Simulation summary

crystal	space group	functional	ε′(633 nm)	ε″(633 nm)
Sr₂Ir₄ZnGa₃	P4̄m2	DFT (r2SCAN)	-1.2	22
Y₂NiAlSi	Imm2	DFT (r2SCAN)	-3.9	16
La₃Mg₄Pd₄	Immm	DFT (r2SCAN)	-6.9	12
La₂ScPd₄Sb₃	P4̄m2	DFT (r2SCAN)	3.9	14